crystal; symmetry; system; method; dissolution energy of hafnium [eV]; enthalpy of solution of Hf at saturation [eV]; ΔV per Hf atom [Å^3]
AlRh5Ti2; Pbam; dilute limit of Hf doping; DFT-r2SCAN; -2.34; 0.11; 4.8